Computed values

Formula & Symmetry & System & Functional & Result \\
\hline
Fe3O2F4 & C2/m & - & HSE06 & sizes of the largest moments within atomic spheres (Fe) 4.02 μB; sizes of the largest moments within atomic spheres (O) 0.20 μB \\
tetragonal Pt-Cu-Be compound Pt3CuBe2 & P4/mmm, #123 & - & r2SCAN & permittivity at 633 nm (ε1) -0.91; permittivity at 633 nm (ε2) 20 \\
trigonal Al2NP & P3m1, #156 & (11-20) in-plane biaxial strain of -0.8% & r2SCAN & energy relative to the unstrained cell 1.620 meV/atom; mean in-plane stress, positive in tension -2.122 GPa \\
tetragonal Sc-Ni-In compound Sc5NiIn4 & P4/mmm, #123 & - & r2SCAN & interband ε2 (3 eV) 14; interband ε2 (5 eV) 10 \\